Calculated properties

Cs3Na3Be3(BO3)4 (R3m) / PBEsol, for one domain at 0 K / size of the longitudinal piezoelectric coefficient d along c: 1.4 pC/N